DFT results

When CsMgGdS3 (Cmcm) is calculated with PBE+U, the magnetic moment is 0.00 μB/atom. We ran r²SCAN on rocksalt LaS ((001) biaxial strain, ε = -2.4%) (remark: without LO-TO splitting) and found that its maximum zone-center phonon frequency (no LO-TO splitting) is 292 cm^-1. When AgBiOI2 (P4/nmm) is calculated with r2SCAN+rVV10, the formation enthalpy is -0.74 eV atom⁻¹. When cubic BN ((001) biaxial strain, ε = -2%) is calculated with RPBE, the electron band mass is 0.39 m0. When Ti2VCN2 (P3m1) is calculated with PBEsol, the atomic volume is 9.1 Å³/atom. We ran r2SCAN+rVV10 on La3AsS3 (R3c) and found that its atomic volume is 24.6 Å³/atom. When LaAcIn (P63/mmc) is calculated with r²SCAN, the formation enthalpy is -0.43 eV atom⁻¹. When BeZnS2 (R3m) (+1.5% uniaxial strain along [0001]) is calculated with PBEsol, the mean ε_trans is -0.338 %.